{"compound": "tetragonal ordered Cd₀.₅Zn₀.₅SnSb₂", "space_group": "I4̄", "method": "r²SCAN+rVV10", "u_rms of Cd along c at 298 K [Å]": 0.142, "rms displacement of Cd perpendicular to c at 298 K [Å]": 0.141, "u_rms of Zn along c at 298 K [Å]": 0.134, "rms displacement of Zn perpendicular to c at 298 K [Å]": 0.136, "u_rms of Sn along c at 298 K [Å]": 0.115, "rms displacement of Sn perpendicular to c at 298 K [Å]": 0.118}
{"compound": "tetragonal NaLuMo₂O₈", "space_group": "I4̄", "method": "r²SCAN", "energy above hull (E_hull) [meV per atom]": 0.0, "cohesive energy (E_coh) [eV atom⁻¹]": 5.88, "crystal density [g/cm³]": 5.85}
{"compound": "monoclinic GeSi₂O₆", "space_group": "C2/c", "system": "at 300 K", "method": "r²SCAN", "third-order anharmonic force in classically sampled thermal configurations as a percent of the harmonic force": 13}
{"compound": "Li2Ca3Cl8", "space_group": "Cmce", "method": "r²SCAN+rVV10", "calculated min. direct gap [eV]": 5.91}
{"compound": "rhombohedral Al₄B₆O₁₅", "space_group": "R3", "method": "diffusion Monte Carlo on cohesion (with LDA's fixed nodes, against r²SCAN)", "DMC correction to the cohesive energy [eV atom⁻¹]": -0.02}
{"compound": "P21 HfZrO4(001) [ferroelectric hafnia (100)] on P-3m1 La2O2Se(0001)", "method": "r²SCAN+rVV10 with HSE06 band edges", "ΔE_v (HfZrO₄ relative to La₂O₂Se) [eV]": -1.64, "ΔE_c (HfZrO₄ relative to La₂O₂Se) [eV]": 0.819}
{"compound": "CaY2S4", "space_group": "Pnma", "system": "at 300 K", "method": "r²SCAN", "v_median of heat carriers along the axis of smallest κ [km/s]": 2.1, "κ-weighted median phonon lifetime for transport along the least conductive direction [ps]": 15}
{"compound": "TaTi2SiC4", "space_group": "P3m1", "system": "-2.4% uniaxial strain along [0001]", "method": "DFT-LDA", "atomic volume [Å3/atom]": 12}
{"compound": "C12H14N4O6Cd", "space_group": "P-1", "method": "rVV10", "bulk modulus B_0 [GPa]": 17}
{"compound": "hexagonal Zn (0001)/orthorhombic YF₃ (010) interface", "method": "r²SCAN+rVV10", "minimum interfacial distance [Å]": 2.66, "interfacial dipole energy [eV]": 0.36}
{"compound": "tetragonal Co₄Pt", "space_group": "I4/m", "method": "r²SCAN", "highest magnetic moment on any atom [Bohr magnetons]": 2.04, "μ_0M_s [T]": 1.59, "absolute DOS spin polarization at E_F [%]": 72, "energy gain of the FM state over the most stable alternative spin configuration [meV per magnetic atom]": 187}
{"compound": "triclinic ZnV₂O₄", "space_group": "P1", "measured": "ZnV2O4 (Fd-3m): density = 5100 kg/m³", "method": "r²SCAN+U", "G-modulus [GPa]": 66.6, "Young's modulus [GPa]": 179, "Poisson's coefficient ν": 0.34, "crystal density [g/cm³]": 5.13, "bulk modulus [GPa]": 190, "A^U": 0.30}
{"compound": "Ba2Ag4In3Ga", "space_group": "P-4m2", "method": "r²SCAN", "Ga quadrupolar coupling constant C_Q (absolute value) [MHz]": 13.3, "highest-frequency Ga NQR line [MHz]": 6.64}
{"compound": "CaLa3Sn12", "space_group": "P4/mmm", "method": "r²SCAN", "5d-projected electron count per La site in the occupied bands": 2.4, "barycentre of the filled part of the La 5d band referenced to the Fermi energy [eV]": -2.97, "4f-projected electron count per La site in the occupied bands": 0.2, "barycentre of the filled part of the La 4f band referenced to the Fermi energy [eV]": -1.24, "5s-projected electron count per Sn site in the occupied bands": 1.5, "barycentre of the filled part of the Sn 5s band referenced to the Fermi energy [eV]": -7.06}
{"compound": "rhombohedral Hf₃In₂P₂", "space_group": "R3̄m", "system": "(101̄7) face", "method": "r²SCAN", "vacuum work function [eV]": 3.8}
{"compound": "cubic Co₃Pt", "space_group": "Pm3̄m", "method": "r²SCAN", "bulk modulus B_0 [GPa]": 208}
{"compound": "hexagonal ZrGa₂", "space_group": "P6/mmm", "system": "+4.5% shear strain between [0001] and [11-20]", "method": "r²SCAN", "mean nearest-neighbor separation [Å]": 2.551, "d_min(Ga–first shell) [Å]": 2.361, "d_max from Ga to its first coordination shell [Å]": 2.363}
{"compound": "Mg5Pd4In4", "space_group": "P-1", "system": "neutral Pd-on-In antisite, 26-atom cell, from the pure elements", "method": "GGA-PBEsol", "formation enthalpy [eV]": -0.1}
{"compound": "trigonal TlGaTeO₆", "space_group": "P3̄1c", "method": "r²SCAN", "atomic volume [Å3/atom]": 12}
{"compound": "LiTl2V3F12", "space_group": "R-3m", "method": "r²SCAN+U", "average volume of lithium atoms by Bader partitioning [Å^3]": 3.0, "average volume of thallium atoms by Bader partitioning [Å^3]": 34.3, "average volume of vanadium atoms by Bader partitioning [Å^3]": 7.7, "average volume of fluorine atoms by Bader partitioning [Å^3]": 14.7}
{"compound": "cubic Ac₂Sn₂O₇", "space_group": "Fd3̄m", "method": "r²SCAN", "atomic volume [Å3/atom]": 15}
{"compound": "tetragonal HfRh₂IrB", "space_group": "P4/mmm", "method": "r²SCAN", "G-modulus [GPa]": 114, "Young's modulus [GPa]": 297, "Poisson's coefficient ν": 0.31, "crystal density [g/cm³]": 14, "bulk modulus [GPa]": 256, "A^U": 0.25}
{"compound": "orthorhombic ordered In₀.₇₅Ga₀.₂₅P₀.₇₅As₀.₂₅", "space_group": "Amm2", "method": "HSE", "atomic volume [Å3/atom]": 25}
{"compound": "monoclinic ordered Sb₂Te₁.₅Se₁.₅", "space_group": "Cm", "method": "r²SCAN+rVV10", "effective mass of electrons in the layer plane [m_e]": 0.23, "m_e* (DOS) [m_e]": 0.30, "effective conduction band density of states (300 K) [cm^-3]": 4.1e+18, "energy separation to the next conduction band [eV]": 0.39, "hole eff. mass [m_e]": 0.20, "m_h* (∥ layers) [m_e]": 0.21}
{"compound": "hexagonal Ca₃AuAl₃Ge₂", "space_group": "P6̄2m", "method": "PET-OMat-S (machine-learned potential)", "bulk modulus B_0 [GPa]": 62}
{"compound": "orthorhombic Na₂VBr₄", "space_group": "Cmmm", "method": "r²SCAN+U+rVV10", "effective mass of holes in the c direction [m_e]": 3.5, "effective mass of holes in the b direction [m_e]": 4.0, "effective mass of holes in the a direction [m_e]": 6.0}
{"compound": "monoclinic (H₃O)UVO₆", "space_group": "P2₁/c", "method": "HSE", "calculated min. direct gap [eV]": 3.92, "calculated band gap with SOC [eV]": 3.69}
{"compound": "Fd-3m ZrW2(111) on P-3m1 Ge2Sb2Te5(0001)", "method": "r²SCAN+rVV10 with HSE06 band edges", "remark": "this method failed a lab check: a barrier's change between two metals on one substrate", "n-SBH [eV]": 0.0494, "p-SBH [eV]": 0.283}
{"compound": "triclinic BiZrO₄", "space_group": "P1̄", "system": "(010) face, a half-occupied layer of O termination above a half-occupied layer of O and Bi", "method": "r²SCAN", "specific surface energy [J m⁻²]": 0.8}
{"compound": "Pd(001) on TiO2(110) (brookite structure)", "measured": "Pd on TiO2: Schottky barrier for electrons = 0.67 eV (initial value in air, before hydrogen exposure)", "method": "r²SCAN+rVV10 with HSE06 band edges", "n-SBH [eV]": 0.706}
{"compound": "monoclinic Cs₂H₂Te", "space_group": "C2/c", "system": "-1% biaxial strain in the (010) plane", "method": "HSE", "d_max from Cs to its first coordination shell [Å]": 4.611, "lattice strain perpendicular to the (010) planes [%]": 0.928}
{"compound": "hexagonal PrAuSn", "space_group": "P6₃mc", "method": "r²SCAN", "plasma frequency ω_p [eV]": 1.42, "Fermi velocity v_F (rms) [×10⁵ m/s]": 3.31, "product of electrical resistivity ρ and carrier mean free path λ [×10⁻¹⁶ Ω m²]": 134, "minimum plasma frequency [eV]": 0.94, "ω_p,max [eV]": 1.61, "ρλ product along the best axis [×10⁻¹⁶ Ω m²]": 123}